{"compound": "Co2ZrSi2", "space_group": "I4/mmm, #139", "system": "under 10 GPa", "method": "GGA-PBEsol", "lowest Γ-point phonon frequency excluding acoustic modes (imaginary reported as negative) [cm-1]": 192.6, "average linear thermal expansion coefficient at room temperature [×10⁻⁶ K⁻¹]": 5.854, "Grüneisen constant γ at room temperature": 1.537, "Cp (300 K) [J/(mol K)]": 105.85, "entropy at 298.15 K [J/(mol K)]": 105.95}
{"compound": "L21 YPd2In", "method": "PET-OMAD-S (machine-learned potential)", "lowest Γ-point phonon frequency excluding acoustic modes (imaginary reported as negative) [cm-1]": 78.30, "average linear thermal expansion coefficient at room temperature [×10⁻⁶ K⁻¹]": 16.20, "Grüneisen constant γ at room temperature": 2.503, "Cp (300 K) [J/(mol K)]": 100.76, "entropy at 298.15 K [J/(mol K)]": 174.24}